Computed values

## hexagonal NbRuPd in P6₃/mmc, hexagonal
DFT (PBEsol) results
crystal density: 11.00 g cm⁻³
average nearest-neighbor distance: 2.595 angstrom
lattice constant a: 4.394 angstrom
unit-cell edge length c: 5.423 angstrom
mean distance d_avg of the 11 nearest atoms from the Pd site: 2.754 angstrom

## tetragonal BaZnPF in P4/nmm, tetragonal, point defect O_P, in the growth regime where the defect forms most readily
r2SCAN with HSE06 band edges results
E_form (EF at midgap): 1.65 eV

## orthorhombic boron monoselenide (BSe) in Fmm2, orthorhombic, ultrathin sheet, number of layers: 1
DFT-LDA results
energy of cleavage: 0.12 J m⁻²

## monoclinic KLiSrCl₄ in P2₁/m, monoclinic
r2SCAN+rVV10 results
hole effective mass along b: 0.54 mₑ
hole effective mass at 8° from the a* axis: 13 mₑ
mh* (8° from c): 29 mₑ